Formula & Symmetry & Method & Result \\
\hline
Cu3Al3SiSe8 & P-4, No. 81 & DFT-HSE06 & unit-cell volume 339.4 Å³; number of atoms in the cell 15 \\
Mo12Co3Ir & Fm-3, No. 202 & DFT-r2SCAN & unit-cell volume (64 atoms) 943.9 Å³; volume per atom 14.75 Å³ \\